Calculated properties

r2SCAN run on Ba2Ag4Sn3Ge (P-4m2) finished: barium 5d density of states at the Fermi energy per eV per barium atom = 0.49, silver 4d density of states at the Fermi energy per eV per silver atom = 0.085, tin 5s density of states at the Fermi energy per eV per tin atom = 0.046, tin 5p density of states at the Fermi energy per eV per tin atom = 0.70, germanium 4s density of states at the Fermi energy per eV per germanium atom = 0.078, germanium 4p density of states at the Fermi energy per eV per germanium atom = 0.53
r2SCAN run on YFeC (Imma) finished: yttrium 4d density of states at the Fermi energy per eV per yttrium atom = 0.15, iron 3d density of states at the Fermi energy per eV per iron atom = 0.35, carbon 2p density of states at the Fermi energy per eV per carbon atom = 0.033
r2SCAN run on Sc4Mo3 (Cmme) finished: scandium 3d density of states at the Fermi energy per eV per scandium atom = 0.68, molybdenum 4d density of states at the Fermi energy per eV per molybdenum atom = 0.66
r2SCAN run on NiRh4Ir5 (P4/mmm) finished: nickel 3d density of states at the Fermi energy per eV per nickel atom = 1.04, rhodium 4d density of states at the Fermi energy per eV per rhodium atom = 0.99, iridium 5d density of states at the Fermi energy per eV per iridium atom = 1.02
r2SCAN+rVV10 run on Sr2RhIr (Cm) finished: strontium 4d density of states at the Fermi energy per eV per strontium atom = 0.46, rhodium 4d density of states at the Fermi energy per eV per rhodium atom = 0.76, iridium 5d density of states at the Fermi energy per eV per iridium atom = 0.85
r2SCAN run on CuInS2 (R3m) finished: copper 3d density of states at the Fermi energy per eV per copper atom = 0.15, indium 5s density of states at the Fermi energy per eV per indium atom = 0.025, indium 5p density of states at the Fermi energy per eV per indium atom = 0.009, sulfur 3p density of states at the Fermi energy per eV per sulfur atom = 0.076
r2SCAN run on Zr6AlSn2 (P-62m) finished: zirconium 4d density of states at the Fermi energy per eV per zirconium atom = 0.93, aluminum 3p density of states at the Fermi energy per eV per aluminum atom = 0.16, tin 5s density of states at the Fermi energy per eV per tin atom = 0.009, tin 5p density of states at the Fermi energy per eV per tin atom = 0.15
r2SCAN run on Y4Ni3Ga (Pmm2) finished: yttrium 4d density of states at the Fermi energy per eV per yttrium atom = 0.69, nickel 3d density of states at the Fermi energy per eV per nickel atom = 0.29, gallium 4s density of states at the Fermi energy per eV per gallium atom = 0.021, gallium 4p density of states at the Fermi energy per eV per gallium atom = 0.53
r2SCAN run on Ba2MgSbO6 (Fm-3m) finished: barium 5d density of states at the Fermi energy per eV per barium atom = 0.043, antimony 5s density of states at the Fermi energy per eV per antimony atom = 0.00, antimony 5p density of states at the Fermi energy per eV per antimony atom = 0.012, oxygen 2p density of states at the Fermi energy per eV per oxygen atom = 0.83
r2SCAN run on Nb2V3Ga (P63/mmc) finished: niobium 4d density of states at the Fermi energy per eV per niobium atom = 0.87, vanadium 3d density of states at the Fermi energy per eV per vanadium atom = 1.25, gallium 4s density of states at the Fermi energy per eV per gallium atom = 0.023, gallium 4p density of states at the Fermi energy per eV per gallium atom = 0.21
r2SCAN run on MgPtCu2 (I-4m2) finished: platinum 5d density of states at the Fermi energy per eV per platinum atom = 0.17, copper 3d density of states at the Fermi energy per eV per copper atom = 0.074
r2SCAN+rVV10 run on SrAu2Te2 (P-3m1) finished: strontium 4d density of states at the Fermi energy per eV per strontium atom = 0.006, gold 5d density of states at the Fermi energy per eV per gold atom = 0.019, tellurium 5s density of states at the Fermi energy per eV per tellurium atom = 0.003, tellurium 5p density of states at the Fermi energy per eV per tellurium atom = 0.050
r2SCAN run on LaTaNbIr2 (I-4m2) finished: lanthanum 5d density of states at the Fermi energy per eV per lanthanum atom = 0.75, lanthanum 4f density of states at the Fermi energy per eV per lanthanum atom = 0.095, tantalum 5d density of states at the Fermi energy per eV per tantalum atom = 0.55, niobium 4d density of states at the Fermi energy per eV per niobium atom = 0.61, iridium 5d density of states at the Fermi energy per eV per iridium atom = 0.20
r2SCAN run on Sc3ZnGa3 (C2/m) finished: scandium 3d density of states at the Fermi energy per eV per scandium atom = 0.81, zinc 3d density of states at the Fermi energy per eV per zinc atom = 0.015, gallium 4s density of states at the Fermi energy per eV per gallium atom = 0.013, gallium 4p density of states at the Fermi energy per eV per gallium atom = 0.22
r2SCAN run on SmAu2Si2 (I4/mmm) finished: samarium 5d density of states at the Fermi energy per eV per samarium atom = 0.39, gold 5d density of states at the Fermi energy per eV per gold atom = 0.076, silicon 3p density of states at the Fermi energy per eV per silicon atom = 0.22
r2SCAN run on Ca2Ce3PuN6 (C2/m) finished: calcium 3d density of states at the Fermi energy per eV per calcium atom = 0.13, cerium 5d density of states at the Fermi energy per eV per cerium atom = 0.16, cerium 4f density of states at the Fermi energy per eV per cerium atom = 1.86, plutonium 6d density of states at the Fermi energy per eV per plutonium atom = 0.15, plutonium 5f density of states at the Fermi energy per eV per plutonium atom = 2.85, nitrogen 2p density of states at the Fermi energy per eV per nitrogen atom = 0.030
r2SCAN run on CaAu4Ga4 (P42/nmc) finished: calcium 3d density of states at the Fermi energy per eV per calcium atom = 0.37, gold 5d density of states at the Fermi energy per eV per gold atom = 0.086, gallium 4s density of states at the Fermi energy per eV per gallium atom = 0.089, gallium 4p density of states at the Fermi energy per eV per gallium atom = 0.41
r2SCAN run on NiIr2 (Cmcm) finished: nickel 3d density of states at the Fermi energy per eV per nickel atom = 1.04, iridium 5d density of states at the Fermi energy per eV per iridium atom = 1.10
r2SCAN run on LaCrAl11 (C2/m) finished: lanthanum 5d density of states at the Fermi energy per eV per lanthanum atom = 0.61, lanthanum 4f density of states at the Fermi energy per eV per lanthanum atom = 0.13, chromium 3d density of states at the Fermi energy per eV per chromium atom = 0.91, aluminum 3p density of states at the Fermi energy per eV per aluminum atom = 0.22
r2SCAN run on SrNiSn3 (Cmmm) finished: strontium 4d density of states at the Fermi energy per eV per strontium atom = 0.35, nickel 3d density of states at the Fermi energy per eV per nickel atom = 0.47, tin 5s density of states at the Fermi energy per eV per tin atom = 0.031, tin 5p density of states at the Fermi energy per eV per tin atom = 0.29
r2SCAN run on Sc3Pd4Al (I4/mmm) finished: scandium 3d density of states at the Fermi energy per eV per scandium atom = 0.62, palladium 4d density of states at the Fermi energy per eV per palladium atom = 0.19, aluminum 3p density of states at the Fermi energy per eV per aluminum atom = 0.51
r2SCAN run on Fe2Rh3Pd2 (Cmmm) finished: iron 3d density of states at the Fermi energy per eV per iron atom = 0.81, rhodium 4d density of states at the Fermi energy per eV per rhodium atom = 1.17, palladium 4d density of states at the Fermi energy per eV per palladium atom = 0.34
r2SCAN run on La10In3Sb3 (P-62m) finished: lanthanum 5d density of states at the Fermi energy per eV per lanthanum atom = 0.67, lanthanum 4f density of states at the Fermi energy per eV per lanthanum atom = 0.056, indium 5s density of states at the Fermi energy per eV per indium atom = 0.009, indium 5p density of states at the Fermi energy per eV per indium atom = 0.58, antimony 5s density of states at the Fermi energy per eV per antimony atom = 0.014, antimony 5p density of states at the Fermi energy per eV per antimony atom = 0.068
r2SCAN run on BaAl3Ge3 (Pm-3n) finished: barium 5d density of states at the Fermi energy per eV per barium atom = 0.013, aluminum 3p density of states at the Fermi energy per eV per aluminum atom = 0.092, germanium 4s density of states at the Fermi energy per eV per germanium atom = 0.014, germanium 4p density of states at the Fermi energy per eV per germanium atom = 0.20